DFT results

compound	symmetry	functional	remark	result
SrRuOF4	C2/c	r2SCAN	-	magnetic moment 0.00 μB/formula unit
Ba7MgSn12O32	Cm	r2SCANh	-	net moment per formula unit 0.00 μB
protactinium diphosphide (PaP2)	P4/nmm	r2SCAN	-	magnetic moment per formula unit 0.00 μB
TiSn2O6	Pbcn	r2SCAN	-	total spin moment per formula unit 0.00 μB
NaNiTl2F6	I4/mmm	HSE06	another spin order may be lower	total magnetic moment per formula unit 1.0 μB
In2Po2Se	Cc	r2SCAN+rVV10	-	net magnetic moment 0.00 μB per formula unit
La3TiSe6	Cmc21	r2SCAN+rVV10	-	net moment 1.0 μB/formula unit
K3V5O14	P31m	r2SCAN+rVV10	-	net moment per formula unit 0.00 μB
rock-salt neptunium monosulfide	-	PBEsol+SOC	another spin order may be lower	net magnetic moment 2.98 μB/formula unit
AuGaGeSe4	I-4	r2SCAN+rVV10	-	total spin moment 0.00 μB/formula unit
ScTi2Co3	P4/mmm	r2SCAN	-	magnetic moment per formula unit 2.0 μB
Fe5Si3	Im-3m	WC	-	magnetic moment 3.72 μB/formula unit